DFT results

With r2SCAN, of the electrons alone, at long wavelengths, we obtain for orthorhombic LiGaB<sub>2</sub>O<sub>5</sub> [Ima2] an optical birefringence of 0.060 and a refractive index of 1.766.